Calculated properties

* Ba₂CaSnTe₄ (P2/m), holes: HSE06 + SOC Seebeck coefficient at 600 K (doping 1e+18 per cm³) 682 μV/K, Seebeck coefficient at 600 K (doping 1e+19 per cm³) 485 μV/K, Seebeck coefficient at 600 K (doping 1e+20 per cm³) 296 μV/K, Seebeck coefficient at 600 K (doping 1e+21 per cm³) 121 μV/K
* Cu₂MgSiSe₂S₂ (C2), holes: HSE06 + SOC Seebeck coefficient at 600 K (doping 1e+18 per cm³) 705 μV/K, Seebeck coefficient at 600 K (doping 1e+19 per cm³) 507 μV/K, Seebeck coefficient at 600 K (doping 1e+20 per cm³) 317 μV/K, Seebeck coefficient at 600 K (doping 1e+21 per cm³) 162 μV/K
* Rb₂P₂S₆ (Immm), electron carriers: r2SCAN + SOC Seebeck coefficient at 600 K (doping 1e+18 per cm³) -668 μV/K, Seebeck coefficient at 600 K (doping 1e+19 per cm³) -470 μV/K, Seebeck coefficient at 600 K (doping 1e+20 per cm³) -274 μV/K, Seebeck coefficient at 600 K (doping 1e+21 per cm³) -91 μV/K
* stannite Cu2CdSnS4 (I-42m), holes: HSE06 + SOC Seebeck coefficient at 600 K (doping 1e+18 per cm³) 666 μV/K, Seebeck coefficient at 600 K (doping 1e+19 per cm³) 469 μV/K, Seebeck coefficient at 600 K (doping 1e+20 per cm³) 279 μV/K, Seebeck coefficient at 600 K (doping 1e+21 per cm³) 115 μV/K